Calculated properties

CdMn(CO₃)₂ (space group R3̄)
functional: r²SCAN+U
energy above hull (E_hull): 0.0 meV/atom
crystal density: 4.38 g/cc

AmCm₃Zr₄O₁₄ (space group R3̄m)
functional: r2SCAN meta-GGA
energy above hull (E_hull): 1 meV/atom
cohesive energy Ec: 7.09 eV atom⁻¹
crystal density: 8.59 g/cc
M_tot: 1 μB per formula unit
ΔEf with SOC: -3.625 eV atom⁻¹